crystal, space group, theory, PBEsol harmonic phonon heat capacity CV at 298 K [J/(mol K)]
CsNaAc2O4, P3m1, "PBEsol, harmonic, at constant volume", 182.4